Computed values

Calculations on monoclinic PbCdSn2Te4 (P2/m, No. 10) (uniaxially strained by -1.6% along [001]) with PET-OMat-S (machine-learned potential) yield a lowest optical phonon at the zone centre (negative if imaginary) of 15.16 cm⁻¹. Calculations on rhombohedral In5As2Sb3 (R3m, No. 160) (+1.5% (11-20) biaxial strain, out-of-plane dimension fixed) with PET-OMAD-S (machine-learned potential) yield a lowest optical phonon at the zone centre (negative if imaginary) of 26.35 cm⁻¹. With DFT (r2SCAN), we obtain for cubic MgZrIrCo (F-43m, No. 216) (biaxial ε_∥ = +1.5%, (110) plane) a lowest optical phonon at the zone centre (negative if imaginary) of 166.1 cm⁻¹. With PET-OMat-S (machine-learned potential), we obtain for tetragonal Fe2NiRu5 (I4/mmm, No. 139) a lowest optical phonon at the zone centre (negative if imaginary) of 119.4 cm⁻¹.